DFT-LDA predicts that Mn2FeGaN in P4/mmm (remark: another spin order may be lower) has a magnetic moment per formula unit of 4.60 μB.
DFT (r2SCAN) gives YRhF7 in P21/c a total spin moment of 0.00 μB per formula unit.
r2SCAN+rVV10 predicts that Zn5 Zr3 in Cmcm, no. 63 has a magnetic moment of 0.00 μB per formula unit.
revPBE gives In1 Ni2 Ti1 in Fm-3m, no. 225 a net moment of 0.00 μB/formula unit.